DFT results

At the r2SCAN level, Cu₂NiGeS₄ (#42) (remark: the magnetic order is undecided) shows a total spin moment per formula unit of 0.00 μB.
At the r2SCAN+rVV10 level, Cs₂MnFeCl₆ (#38) shows a magnetic moment per formula unit of 0.00 μB.
At the r2SCAN level, CaBi₂Al₂O₇ (#155) shows a magnetic moment of 0.00 μB per formula unit.
At the r2SCAN level, UAu₄Ge₂ (#65) (remark: the magnetic order is undecided) shows a net magnetic moment of 0.00 μB per formula unit.
According to r2SCAN, Al3NbO4(PO4)2 (P-1) has a total magnetic moment of 0.00 μB per formula unit.
According to r2SCAN, Si3As4 (I-42m) has a total magnetic moment of 0.00 μB/formula unit.
According to r2SCAN, LaNd₂Co (#62) (remark: 4f moments left out) has a net moment of 0.4 μB/formula unit.
According to r2SCAN+D4, (P₄N₄Br₈)(BrCl)₂ (#2) has a magnetic moment of 0.00 μB per formula unit.
According to r2SCAN, CaAlSiO4F (C2/c) has a total magnetic moment per formula unit of 0.00 μB.
At the LDA level, In₃Ti₂SnO₆ (#12) (remark: another spin order may be lower) shows a magnetic moment of 1.39 μB/formula unit.
According to PBEsol, W₂CuAl₅ (#123) has a net magnetic moment per f.u. of 0.00 μB.
According to r2SCAN, V₂C (#164) has a magnetic moment of 0.00 μB/formula unit.
At the r2SCAN level, HfN (P63/mmc) shows a net magnetic moment of 0.00 μB/formula unit.
According to r2SCAN, Ge2ON2 (Cc) has a net moment of 0.00 μB/formula unit.
According to r2SCAN+rVV10, CsKPt (P63/mmc) has a total spin moment of 0.00 μB/formula unit.
At the LDA level, Nb2CoAl (F-43m) shows a magnetic moment of 0.00 μB/formula unit.
At the r2SCAN level, Na2CoSe2 (Ibam) shows a net moment of 0.00 μB/formula unit.
According to r2SCAN+rVV10, Ag₂HgSiTeS₃ (#8) has a net moment of 0.00 μB/formula unit.
At the r2SCAN+rVV10 level, K₂Y₄C₆Te₅ (#164) shows a net magnetic moment per f.u. of 0.00 μB.
According to r2SCAN+rVV10, Au2Sb2TeSe (Cc) has a magnetic moment of 0.00 μB per formula unit.
According to PBE, B20 MnSi (P213) has a net magnetic moment of 0.98 μB/formula unit.
At the PBEsol level, Ni6RhCo (P4/mmm) shows a net magnetic moment of 6.49 μB per formula unit.
At the r2SCAN+D4 level, ZrH2Si2O5 (C2) shows a total spin moment of 0.00 μB/formula unit.
At the r2SCAN+U+rVV10 level, MnHAsO₃ (#162) (remark: the magnetic order is undecided) shows a total magnetic moment of 0.83 μB/formula unit.